Calculated properties

Task: estimate the DFT-PBEsol result for LiGaO2 (P41212).
Answer: cell volume 182.4 Å³ and number of formula units Z 4

Task: estimate the DFT-PBE result for TiZrCa₂O₆ (Pmm2).
Answer: cell volume 137.6 Å³ and number of formula units Z 1

Q: What does DFT-r2SCAN give for Al₃PdRh₂Zr₂Hf (Amm2)?
A: The cell volume is 309.6 Å³ and the number of formula units Z is 2.

Task: estimate the DFT (LDA) result for CO₂ (P4₂/mnm).
Answer: cell volume (Z = 2) 68.18 Å³

Q: What does DFT-r2SCAN give for Ga₂AgPd (P4/nmm)?
A: The cell volume is 402.0 Å³ and the number of atoms in the cell is 24.

Q: What does DFT-r2SCAN give for Sc6NiPt3Cu6 (P-6)?
A: The cell volume (Z = 1) is 268.2 Å³.

Q: What does DFT-PBEsol give for Sr₂GeN₂F₂ (P-3m1)?
A: The cell volume is 128.5 Å³, the number of formula units Z is 1 and the volume per atom is 18.36 Å³.

Q: What does DFT-r2SCAN give for AlZn₂CuTe₄ (Fmm2)?
A: The cell volume (Z = 4) is 896.9 Å³.